DFT results

With DFT (r2SCAN), we obtain for GaBN$_2$ (I-42d) a volume of the unit cell of 132.2 Å³, a number of atoms in the cell of 16 and a volume per atom of 8.260 Å³. Calculations on Zn$_2$C (P-3m1) with PET-MAD-S 1.6 (machine-learned potential) yield a unit cell volume of 39.06 Å³ and a number of formula units Z of 1. With hybrid DFT (HSE06), we obtain for InGa$_2$BSb$_3$P (Cm) a cell volume of 403.2 Å³, a number of formula units Z of 2 and a volume per atom of 25.20 Å³. Calculations on VCo2Si6 (P-3m1) with MACE-MPA-0 (machine-learned potential) yield a conventional cell volume of 123.4 Å³ and a number of atoms in the cell of 9. With hybrid DFT (HSE06), we obtain for Na$_3$SbSeS$_3$ (R3m) a unit cell volume (hexagonal axes) of 583.9 Å³ and a number of formula units Z of 3. Calculations on GaN$_5$O$_{14}$ (I-4) with r2SCAN+D3(BJ) yield a conventional cell volume (40 atoms) of 485.3 Å³ and a volume per atom of 12.13 Å³. With DFT (r2SCAN), we obtain for BaHo$_2$BeO$_5$ (P4/mbm) a cell volume V of 222.8 Å³ and a number of atoms in the cell of 18. With DFT (PBEsol), we obtain for In$_6$Se$_7$ (P2$_1$/m) a unit cell volume (Z = 2) of 658.5 Å³ and a volume per atom of 25.33 Å³. Calculations on diamond-cubic Ge with AM05 yield a unit cell volume (8 atoms) of 185.9 Å³. Calculations on Ag$_2$CuAsO$_4$ (P1) with DFT (r2SCAN) yield a conventional cell volume (8 atoms) of 107.8 Å³. Calculations on InAlSeTe (Pm) with PBE+D3(BJ) yield a unit cell volume (8 atoms) of 236.1 Å³ and a volume per atom of 29.51 Å³. Calculations on L12 FePt$_3$ with EAM (force field) yield a volume of the unit cell of 55.68 Å³ and a number of formula units Z of 1. With r2SCAN+rVV10, we obtain for BiCu$_4$O$_4$ (P1) a unit-cell volume (63 atoms) of 842.9 Å³. With r2SCAN+D3(BJ), we obtain for Al$_3$As$_2$Sb (P3m1) a unit cell volume of 295.8 Å³ and a number of atoms in the cell of 12. Calculations on Ga$_4$P$_2$NAs (Ima2) with MACE-MPA-0 (machine-learned potential) yield a volume of the conventional unit cell (Z = 4) of 608.2 Å³ and a volume per atom of 19.01 Å³. With r2SCAN+rVV10, we obtain for Bi$_5$VO$_8$(AsO$_4$)$_2$ (P2) a conventional cell volume of 312.0 Å³ and a number of atoms in the cell of 24. Calculations on HfTaRu$_2$ (Fm-3m) with DFT (PBEsol) yield a volume of the conventional unit cell of 255.2 Å³ and a number of atoms in the cell of 16. Calculations on ClF$_3$ (Cmc2$_1$) with rev-vdW-DF2 yield a volume of the conventional unit cell (16 atoms) of 244.6 Å³. Calculations on vaterite LuBO3 (C2/c) with DFT (r2SCAN) yield a cell volume (Z = 12) of 626.4 Å³. Calculations on CaAg$_2$In (Fm-3m) with DFT (PBEsol) yield a unit-cell volume of 332.4 Å³ and a number of formula units Z of 4. Calculations on Pb$_4$CdS$_5$ (I4) with PET-OMat-S (machine-learned potential) yield a unit cell volume (20 atoms) of 520.7 Å³. With DFT (r2SCAN), we obtain for Pb9Te2Se (C2/m) a unit cell volume (24 atoms) of 783.7 Å³ and a volume per atom of 32.65 Å³. With PBE+D3, we obtain for Cu2SeBr (R3m) a unit cell volume (hexagonal axes, 12 atoms) of 259.0 Å³. With DFT (PBEsol), we obtain for AgInSTe (R3m) a unit cell volume (hexagonal axes, Z = 3) of 343.8 Å³. With DFT (r2SCAN), we obtain for In$_2$Al$_5$As$_6$Sb (R3m) a conventional cell volume (hexagonal axes, 42 atoms) of 1060 Å³. With PET-OMat-S (machine-learned potential), we obtain for HfCoSi (F-43m) a cell volume V (12 atoms) of 193.3 Å³. With DFT (r2SCAN), we obtain for FeSi$_{22}$O$_{44}$(PO$_4$) (P1) a cell volume of 913.7 Å³ and a number of formula units Z of 1. With SevenNet-0 (machine-learned potential), we obtain for Rb$_2$PdF$_2$Br$_2$ (Pmm2) a cell volume of 203.9 Å³ and a number of atoms in the cell of 7. Calculations on BaCu$_2$O$_4$ (Cmmm) with DFT (r2SCAN) yield a unit cell volume of 219.1 Å³ and a number of atoms in the cell of 14. With DFT (LDA), we obtain for hexagonal Na$_3$Bi (P6$_3$/mmc) a unit cell volume of 231.4 Å³ and a number of formula units Z of 2. With revPBE+D3, we obtain for galena (PbS) (Fm-3m) a unit-cell volume (Z = 4) of 207.0 Å³. Calculations on HfTiMn$_3$Si (R3m) with DFT (r2SCAN) yield a volume of the conventional unit cell (hexagonal axes) of 258.5 Å³ and a number of formula units Z of 3.